{"formula": "YNi2RhB", "sg": "P4/mmm", "xc": "DFT-r2SCAN", "energy above hull [meV/atom]": 94, "cohesive energy [eV/atom]": 5.54, "states at Fermi level [per eV per atom]": 0.58, "unenhanced Sommerfeld coefficient [mJ/(mol K²)]": 6.85, "density [g/cm³]": 7.96}